[r2SCAN+rVV10] CaRh2B2 (#70): cell volume V (Z = 8) = 570.4 Å³